Computed values

* ordered Hf0.25Zr0.75N(01-18) slab (No. 166), slab: large: RPBE adsorption energy of NH3 by RPBE -0.54 eV